DFT results

compound	symmetry	case	theory	remark	only thermodynamically stable charge state [e]
zinc-blende GaP	F-43m	Mg on Ga's site next to N on P's site	hybrid DFT (HSE06)	shallow levels aren't counted	-1
zinc blende indium phosphide	-	Se_P-Zn_In pair	hybrid DFT (HSE06)	shallow levels aren't counted	0
zinc-blende CdTe	F-43m	interstitial H next to interstitial H	hybrid DFT (HSE06)	shallow levels aren't counted	0
2H-MoS2	P63/mmc	O on S's site next to Ta on Mo's site	hybrid DFT (HSE06)	shallow levels aren't counted	-1
wurtzite gallium nitride	P6₃mc, No. 186	Mg_Ga-S_N pair	hybrid DFT (HSE06)	shallow levels aren't counted	0